Computed values

the rubidium potassium ruthenium fluoride Rb$_{2}$KRuF$_{6}$ in C2/m was studied in DFT-r2SCAN, where its electron density of states mass equals 10 m_e, its effective density of conduction states at 300 K equals 8.1e+20 per cm³, its distance to the next conduction band of its spin equals 1.71 eV, its distance to the conduction bottom of the other spin equals 1.63 eV, its hole mass equals 49 m_e and its hole density of states mass equals 25 m_e.